We ran HSE06 + spin-orbit coupling on In2GaAs3 (space group I-4m2) and found that its 600 K conductivity-to-relaxation-time ratio (undoped) is 0.021 ×10¹⁸ per Ω m s and its 900 K conductivity-to-relaxation-time ratio (undoped) is 0.19 ×10¹⁸ per Ω m s.